Al4SiO8 [C2/m] by DFT (r2SCAN) => lattice thermal conductivity along the a axis at 600 K from the Boltzmann transport equation with r2SCAN 7.74 W/(m K), κL along b at 600 K (r2SCAN, phonon BTE) 18.19 W/(m K), c-axis κ_lat at 600 K from first-principles Boltzmann transport (r²SCAN) 9.96 W/(m K), Λ50 at 600 K (phonon BTE, r2SCAN) 16.3 nm, lattice contribution to the thermal conductivity at 600 K (directional average, single isotope per element, r2SCAN + BTE) 12.27 W/(m K), four-phonon contribution to the total scattering rate of heat-carrying phonons at 600 K (BTE, r2SCAN) 7.0 %